[r2SCAN, harmonic, at constant volume] t-lanthanum vanadate (LaVO4): lattice specific heat at 298 K in the harmonic approximation (r2SCAN) = 112.8 J/(mol K)